DFT-r2SCAN gives S on O's site next to Si on Zn's site in wurtzite ZnO in P63mc a lowest energy found relative to the nearest pair (charge +2, 3.23 Å apart) of -0.42 eV, a lowest energy found relative to the nearest pair (charge +2, 3.79 Å apart) of -0.65 eV and a lowest energy found relative to the nearest pair (charge +2, 4.57 Å apart) of -0.73 eV.

DFT-r2SCAN gives the complex formed by tellurium on the arsenic site and silicon on the arsenic site (Te_As–Si_As) in zinc-blende gallium arsenide in F-43m a lowest energy found relative to the nearest pair (charge 0, 5.67 Å apart) of 0.08 eV.

DFT-r2SCAN predicts that Sr on La's site next to Y on La's site in hexagonal La2O3 in P-3m1 has a lowest energy found relative to the nearest pair (charge -1, 5.45 Å apart) of -0.01 eV and a lowest energy found relative to the nearest pair (charge -1, 5.51 Å apart) of -0.04 eV.

DFT-r2SCAN gives the complex formed by sulfur on the nitrogen site and oxygen on the nitrogen site (S_N–O_N) in boron nitride (BN) in F-43m a lowest energy found relative to the nearest pair (charge +2, 3.61 Å apart) of -0.19 eV.